First-principles data

[r²SCAN] tetragonal InZn3Pd4Sr2 (#115): interband part of Im ε(ω) at a photon energy of 3 eV = 7.0, interband part of Im ε(ω) at a photon energy of 5 eV = 4.1
[r²SCAN+rVV10] amorphous Ge6Te60Se34: gravimetric density = 5.212 g/cm^3, elastic modulus = 15.586 GPa, average coordination number = 2.303, mean bond length = 2.652 Å
[r²SCAN] tetragonal Fe4Ta4Si7 (#139), (100) slab, terminated by 3 Si, with Ta beneath: site-projected magnetic moment of the outermost Fe atoms = 2.18 Bohr magnetons
[r²SCAN+rVV10] rhombohedral U2K3Se6 (#167): Wulff-shape surface energy Σγ_hkl A_hkl/ΣA_hkl = 0.36 J/m2, largest {hkl} Wulff area fraction = 72 %, flatness of the equilibrium crystal shape = 1, elongation of the equilibrium morphology = 3.15, sphericity of the equilibrium crystal shape = 0.80, 5 nm particle formation energy = -1.415 eV per atom
[r²SCAN with HSE06 band edges] R-Nb2O5, interstitial Li atom: charge-state transition level (+/0) referenced to the VBM = 3.70 eV, charge-state transition level (+/0) under the CBM = 0.02 eV
[r²SCAN+rVV10 with HSE06 band edges] tetragonal germanium dioxide (110)/cubic gallium nitride (110) heterostructure, coincidence cell 2: ΔEv (film relative to the substrate) = -2.26 eV, ΔEc (film relative to the substrate) = -1.51 eV
[HSE06 with spin–orbit coupling] orthorhombic Ag2GeTe3 (#36), conduction electrons: maximum power factor divided by relaxation time at 300 K with a Seebeck coefficient magnitude of at least 100 μV/K = 6.9 ×10¹⁰ W/(m K² s)
[r²SCAN+U] triclinic UIn3Br7 (#1): absolute local spin moment on U including SOC = 1.86 Bohr magnetons, total spin moment (SOC included) = 1.91 μB per formula unit
[DD-RSH-CAM] triclinic C7H7NO6Sr (#2), vacancy on the C sublattice, Wyckoff 2i, at 0.18 0.68 0.91 in direct coordinates: charge-state transition level (+/0) referenced to the VBM = 2.63 eV, charge-state transition level (+/0) under the CBM = 4.10 eV
[r²SCAN+D3(BJ)] trigonal Pt3TiS8 (#164), neutral vacancy on the Ti sublattice, 48-site supercell, all Δμ = 0 relative to the elemental phases: E_f = 8.13 eV
[GGA-PBEsol] tetragonal ordered AlAs0.75Sb0.25 (#115) (remark: without LO-TO splitting): highest-frequency Γ mode without LO–TO splitting = 371 cm⁻¹
[PET-OMat-S (machine-learned potential)] tetragonal Pd2Nb3 (#139), (001) in-plane biaxial strain of +3%: lowest zone-center optical phonon frequency (negative if imaginary) = 60.83 cm⁻¹